Task: estimate the r2SCAN meta-GGA result for LiBeAs (P6$_{3}$mc).
Answer: electron effective mass 0.40 m₀

Task: estimate the r2SCAN meta-GGA result for NiRuSb$_{6}$ (C2/m).
Answer: Ni 3d PDOS at E$_{F}$ (states/eV/Ni atom) 0.022, Ru 4d PDOS at E$_{F}$ (states/eV/Ru atom) 0.013, Sb 5s PDOS at E$_{F}$ (states/eV/Sb atom) 0.002 and Sb 5p PDOS at E$_{F}$ (states/eV/Sb atom) 0.010